Simulation summary

According to r2SCAN meta-GGA, hexagonal InPd6Sb (P-6m2) has a density of states at the Fermi level with spin-orbit coupling of 0.35 per eV per atom. At the r²SCAN+rVV10 level, Sn2AsTe (P-3m1) shows a density of states at the Fermi level with spin-orbit coupling of 0.50 per eV per atom. According to r2SCAN meta-GGA, trigonal CuIrZn (P3m1) has a density of states at the Fermi level with spin-orbit coupling of 0.51 per eV per atom and a cohesive energy with SOC of 3.98 eV atom⁻¹. At the r2SCAN meta-GGA level, rhombohedral Li4Pa3Se8Zr (R-3m) shows a density of states at the Fermi level with spin-orbit coupling of 0.50 per eV per atom. According to r2SCAN meta-GGA, orthorhombic As2TiW (Imm2) has a density of states at the Fermi level with spin-orbit coupling of 0.10 per eV per atom. At the r2SCAN meta-GGA level, V2RuIr5 (Pbam) shows a density of states at the Fermi level with spin-orbit coupling of 0.61 per eV per atom and a cohesive energy with SOC of 6.40 eV atom⁻¹. According to r²SCAN+rVV10, rhombohedral I8Pu3Rb (R-3m) has a density of states at the Fermi level with spin-orbit coupling of 0.98 per eV per atom. According to r2SCAN meta-GGA, hexagonal AuN2Sc4Sn (P-6m2) has a density of states at the Fermi level with spin-orbit coupling of 0.35 per eV per atom.